Hf2RuTa3 (P63/mmc, no. 194) by r2SCAN => total DOS at the Fermi energy calculated with SOC 0.41 per eV per atom, spin-orbit-corrected cohesive energy E_coh 7.07 eV atom⁻¹
IrMgPdZn (F-43m, no. 216) by r2SCAN => total DOS at the Fermi energy calculated with SOC 0.33 per eV per atom
Nb5Pt2V (P-4m2, no. 115) by r2SCAN => total DOS at the Fermi energy calculated with SOC 1.02 per eV per atom, spin-orbit-corrected cohesive energy E_coh 6.29 eV atom⁻¹
Nb3V2W2 (C2/m, no. 12) by r2SCAN => total DOS at the Fermi energy calculated with SOC 1.11 per eV per atom, spin-orbit-corrected cohesive energy E_coh 6.20 eV atom⁻¹
BaPdSn (P21/c, no. 14) by r2SCAN => total DOS at the Fermi energy calculated with SOC 0.23 per eV per atom
Nb2PtTi3 (Cmmm, no. 65) by r2SCAN => total DOS at the Fermi energy calculated with SOC 1.06 per eV per atom, spin-orbit-corrected cohesive energy E_coh 5.67 eV atom⁻¹
BiSe4Sr2 (Pbam, no. 55) by r²SCAN+rVV10 => total DOS at the Fermi energy calculated with SOC 0.58 per eV per atom
InPd6Ta (P4/mmm, no. 123) by r2SCAN => total DOS at the Fermi energy calculated with SOC 0.12 per eV per atom